MgMnCu2N (P4/mmm) by LDA+SOC (remark: not the ground state) → net moment per formula unit 2.23 μB
Ni2RhAl (P4/mmm) by r²SCAN+rVV10 (remark: another spin order may be lower) → net moment per formula unit 1.16 μB
FeSbO4 (I41md) by AM05+U → net moment per formula unit 0.00 μB
monoclinic HgMg2Te3 (Cc, #9) by r²SCAN+rVV10 → net moment per formula unit 0.00 μB
rhombohedral RhSbS3 (R-3, #148) by vdW-DF3-opt2 → net moment per formula unit 0.00 μB
monoclinic IrAu3OF4 (P21, #4) by r²SCAN → net moment per formula unit 0.00 μB
cubic AlCe3N (Pm-3m, #221) by AM05 → net moment per formula unit 1.68 μB
orthorhombic Ge5Te4S (Imm2, #44) by r²SCAN+rVV10 → net moment per formula unit 0.00 μB
ullmannite-type IrSbS by r²SCAN → net moment per formula unit 0.00 μB
olivine iron(III) phosphate (Pnma, #62) by rSCAN (remark: not the ground state) → net moment per formula unit 5.00 μB
K2PtBr6 (I4/m) by r²SCAN+rVV10 → net moment per formula unit 0.00 μB
orthorhombic TiCa2Se4 (Pnma, #62) by r²SCAN → net moment per formula unit 0.00 μB
Y6NiSe5 (C2/m) by r²SCAN → net moment per formula unit 0.00 μB
triclinic Co3Fe4P6O24 (P-1, #2) by r²SCAN+U → net moment per formula unit 0.00 μB
monoclinic NiLi2O3 (C2/m, #12) by r²SCAN+U → net moment per formula unit 0.00 μB
orthorhombic VWNb2Se8 (Cmmm, #65) by r²SCAN (remark: another spin order may be lower) → net moment per formula unit 1.62 μB
tetragonal Co2CaAs2 (I4/mmm, #139) by r²SCAN → net moment per formula unit 1.66 μB
cubic Hg2Sc2O (Fd-3m, #227) by PBEsol → net moment per formula unit 0.00 μB
rhombohedral CdLiBr3 (R3c, #161) by r²SCAN+rVV10 → net moment per formula unit 0.00 μB
PtRuO4 (I41md) by r²SCAN → net moment per formula unit 0.00 μB
rhombohedral Zn2Ni3Ge2 (R-3m, #166) by r²SCAN → net moment per formula unit 0.00 μB
KNaSi8 (P21/c) by r²SCAN+rVV10 → net moment per formula unit 0.00 μB
hexagonal Ni2PdCo (P-6m2, #187) by HSE06 (remark: another spin order may be lower) → net moment per formula unit 3.82 μB
tetragonal RhNa3O4 (I4/mmm, #139) by PBEsol (remark: another spin order may be lower) → net moment per formula unit 2.00 μB
orthorhombic In2Pu (Cmmm, #65) by PBEsol (remark: not the ground state) → net moment per formula unit 0.00 μB
hexagonal AuCaH (P63/mmc, #194) by r²SCAN → net moment per formula unit 0.00 μB
rutile cobalt difluoride by LAK (remark: in its own antiferromagnetic order) → net moment per formula unit 0.00 μB
tetragonal ZnBe2TiGe2 (P4mm, #99) by r²SCAN+rVV10 → net moment per formula unit 0.00 μB
orthorhombic ScCuEuS3 (Cmcm, #63) by r²SCAN → net moment per formula unit 0.00 μB
RbOH·3H2O (P1) by r²SCAN+rVV10 → net moment per formula unit 0.00 μB
orthorhombic NiCoMg (Amm2, #38) by r²SCAN → net moment per formula unit 1.99 μB
orthorhombic Ca4AsCl5 (Cmmm, #65) by r²SCAN → net moment per formula unit 0.00 μB